First-principles data

Compound  Space group  Theory  Unit-cell volume [Å³]  Number of atoms in the cell  Volume per atom [Å³]
Al$_{3}$Ta$_{3}$C$_{5}$  P6$_{3}$/mmc  PET-MAD-S 1.6 (machine-learned potential)  245.7  22  11.17